## ordered Sn<sub>0.5</sub>Ge<sub>0.5</sub>F<sub>3</sub> (No. 15)
DFT-r2SCAN results
electron effective mass m<sub>e</sub>* at 5° from a: 0.84 m₀
conduction-band effective mass at 5° from the normal to the (001) plane: 0.96 m₀
electron effective mass along the b axis: 0.97 m₀

## As3 K1 Si3 (No. 36), bands: hse06, direction: fastest, kelvin: 300, field: 100, length: 50
ensemble Monte Carlo (on r2SCAN's valleys corrected by HSE06) results
remark: still rising where the simulation ends
peak drift velocity v<sub>p</sub> of electrons: 0.76 10⁷ cm/s

## LaCrO3 (Pm-3m)
r2SCAN with spin–orbit coupling results
orbital moment per Cr atom (M ∥ a): -0.021 Bohr magnetons

## amorphous In<sub>0.47</sub>Hf<sub>0.27</sub>Sn<sub>0.19</sub>W<sub>0.07</sub>O<sub>x</sub>
r2SCAN+rVV10 results
remark: a learned potential made the glass
mass density ρ<sub>m</sub>: 7.48 g cm⁻³

## Cl1 H1 Na2 O1 (No. 99)
G0W0+BSE results
exciton binding energy (lowest direct state): 1.134 eV
first bright exciton energy E<sub>X</sub>: 6.606 eV
index of refraction at 589 nm (excitons included): 1.572

## BaHBr (P4/nmm)
r2SCAN+rVV10 and r2SCAN results
Fröhlich polaron constant α of conduction electrons: 2.29
polaronic binding energy of a conduction electron: 92 meV
electron-polaron mass m<sub>pol</sub>: 0.81 m₀
Fröhlich electron-phonon coupling parameter for holes: 3.39
hole polaron stabilization energy: 143 meV
mean longitudinal optical phonon energy: 39 meV

## PbZrO3 (P21/c), at 600 K
DFT-r2SCAN results
phonon frequency below which 50% of the heat is carried: 40 cm^-1
phonon frequency below which 90% of the heat is carried: 254 cm^-1

## In1 O4 Rb2 Tl1 (No. 10), -1% biaxial strain in the (010) plane
r2SCAN+D3(BJ)-ATM results
static dielectric constant κ: 11.4

## Ba1 Cd2 K2 Te4(0 1 0) surface (No. 12), 4.6 Å film
DFT-HSE06 results
calculated minimum direct band gap: 2.603 eV

## Ba1 Ge3 O9 Sr2 (No. 2)
DFT-r2SCAN results
E<sub>hull</sub>: 0.0 meV/atom
cohesive energy (E<sub>coh</sub>): 5.38 eV atom⁻¹
crystallographic density D<sub>x</sub>: 4.82 g cm⁻³

## TiAl<sub>3</sub>(101) on SrSi<sub>6</sub>N<sub>8</sub>(100), fit 2
r2SCAN+rVV10 with HSE06 band edges results
remark: this method failed a lab check: a barrier's change between two metals on one substrate
Schottky barrier Φ<sub>n</sub>: 1.44 eV
Schottky barrier Φ<sub>p</sub>: 3.00 eV

## diamond-cubic germanium, hydrogen in an interstitial position paired with arsenic on a lattice site
DFT-r2SCAN results
E<sub>bind</sub> for (As<sub>Ge</sub>-H<sub>i</sub>)<sup>×</sup> formed from As<sub>Ge</sub><sup>•</sup> + H<sub>i</sub>′ (isolated defects minus complex): 0.87 eV

## Ba1 K2 O12 Pu3 (No. 2)
DFT-r2SCAN results
total spin magnetic moment with spin-orbit coupling: 1.87 μB per formula unit

## Pd1 Ti3 Zn2 (No. 99)
DFT-r2SCAN results
real part of the relative permittivity at 633 nm: 1.8
ε<sub>2</sub> at 633 nm: 27

## Nb3 Ta4 Ti1 (No. 47)
DFT-r2SCAN results
net magnetization: 0.00 μB per atom

## Ir3 Sc2 Zr1 (No. 65)
DFT-r2SCAN results
450 nm reflectance: 39 %
550 nm reflectance: 44 %
633 nm reflectance: 57 %
650 nm reflectance: 59 %

## InS (indium(II) sulfide) (No. 160)
HSE06 with spin–orbit coupling results
undoped electrical conductivity over relaxation time along the a axis at 900 K: 0.00012 ×10¹⁸ per Ω m s
undoped conductivity σ along lattice vector c divided by scattering time τ at 900 K: 0.00022 ×10¹⁸ per Ω m s

## Be1 Mg3 S4 (No. 166)
DD-r2SCANH results
calculated minimum direct band gap: 4.396 eV

## Bi2 La4 O1 (No. 139)
r2SCAN+rVV10 results
calculated E<sub>g</sub>^SOC: 0.00 eV

## arsenopyrite iron sulfarsenide
r2SCAN shifted to the HSE06 gap results
static index of refraction (electronic only): 4.16
high-frequency dielectric constant: 17.3
589 nm refractive index: 5.12
Δn (long-wavelength limit): 0.079
birefringence (λ = 589 nm): 0.710
photon energy hν at the 1 per micron onset of direct absorption: 1.65 eV

## Au1 Ta1 Zr2 (No. 47)
DFT-r2SCAN results
width of the hyperbolic region: 0.00 eV
absorptive part ε<sub>2</sub> of the interband dielectric function averaged from 800 to 2500 nm: 41

## F8 Sc2 Sr1 (No. 12), substitutional sulfur on the fluorine site, site 4g at 0 0.26 0, in the growth that favours it most
r2SCAN with HSE06 band edges results
remark: further charges may be stable
ΔH<sub>f</sub> (E<sub>F</sub> = E<sub>VBM</sub> + E<sub>g</sub>/2): 3.42 eV

## C1 F1 N2 Y1 (No. 63)
DFT-r2SCAN results
VB1–VB2 splitting: 0.40 eV

## Ti3VO8 (C222)
r2SCAN+U results
remark: the magnetic order is undecided
highest magnetic moment on any atom: 0.78 Bohr magnetons
magnetic polarization J: 0.08 T
energy by which FM order is favored over the best competing order: 0.0 meV per magnetic atom

## Ba2 Ga6 Pd1 Ru1 (No. 166)
DFT-r2SCAN results
4s-projected electron count per Ga site in the occupied bands: 1.2
band center ε_4s − E<sub>F</sub> of occupied Ga states: -6.44 eV
4p-projected electron count per Ga site in the occupied bands: 2.2
band center ε_4p − E<sub>F</sub> of occupied Ga states: -3.04 eV

## ordered AgIn<sub>0.5</sub>Al<sub>0.5</sub>O<sub>2</sub> (No. 164), hydrogen in an interstitial position, in equilibrium with the phases into which the crystal would decompose
r2SCAN with HSE06 band edges results
energy of formation for net charge +1 with the electron chemical potential at the VBM: 0.30 eV
energy of formation for net charge 0 with the electron chemical potential at the VBM: 2.29 eV
energy of formation for net charge -1 with the electron chemical potential at the VBM: 4.84 eV

## Al2 Ba1 S6 Sn1 (No. 15)
r2SCAN+rVV10 results
constant-volume specific heat (Cv, 298 K): 0.438 J/g·K

## Li2 O4 Os1 (No. 2)
DFT-HSE06 results
calculated min. direct gap: 1.96 eV

## KMnAs2O7 (P-1)
r2SCAN+U results
effective mass of holes at an angle of 6° to [1−10]: 4.1 m₀
effective mass of holes at an angle of 5° to [110]: 6.1 m₀

## Mn4CoIrSi2 (P-4m2)
DFT-r2SCAN results
450 nm reflectance: 50 %
550 nm reflectance: 50 %
633 nm reflectance: 49 %
650 nm reflectance: 49 %

## ordered Hf<sub>0.5</sub>Zr<sub>0.25</sub>Ti<sub>0.25</sub>O<sub>2</sub> (No. 35)
DFT-r2SCAN results
remark: doubtful: two programs disagree under PBEsol
static dielectric constant κ: 60.9

## Na<sub>2</sub>Te<sub>2</sub>O<sub>5</sub> (sodium ditellurite) (No. 15), interstitial oxygen, in the growth that favours it most
r2SCAN with HSE06 band edges results
remark: further charges may be stable
ΔH<sub>f</sub> (E<sub>F</sub> = E<sub>VBM</sub> + E<sub>g</sub>/2): 1.03 eV